{"compound": "CdZnTe2", "space_group": "P-4m2", "method": "r2SCAN", "band gap's slope at 300 K [meV/K]": -0.34, "band gap's zero point shift [meV]": -44, "band gap's shift at 300 K [meV]": -122, "band gap's change from 0 to 300 K [meV]": -78, "mean electronic permittivity": 7.70}
{"compound": "Zn3BeO4", "space_group": "Pmn21", "method": "r2SCAN", "band gap's slope at 300 K (by vibrations at a fixed lattice) [meV/K]": -0.38, "band gap's zero point shift (by vibrations at a fixed lattice) [meV]": -318, "band gap's shift at 300 K (by vibrations at a fixed lattice) [meV]": -376}
{"compound": "hexagonal perovskite Ta4Ba5O15", "method": "r2SCAN", "band gap's slope at 300 K [meV/K]": -0.54, "band gap's zero point shift [meV]": -477, "band gap's shift at 300 K [meV]": -557, "band gap's change from 0 to 300 K [meV]": -80, "mean electronic permittivity": 4.40}
{"compound": "Cu2Ga2TeS3", "space_group": "C2", "method": "r2SCAN", "band gap's slope at 300 K [meV/K]": -0.22, "band gap's zero point shift [meV]": -67, "band gap's shift at 300 K [meV]": -101, "band gap's change from 0 to 300 K [meV]": -34, "mean electronic permittivity": 8.60}
{"compound": "MgCa2BaSi2O8", "space_group": "P-3, no. 147", "method": "r2SCAN", "band gap's slope at 300 K (by thermal expansion) [meV/K]": -0.26, "band gap's zero point shift (by thermal expansion) [meV]": -65, "band gap's shift at 300 K (by thermal expansion) [meV]": -116}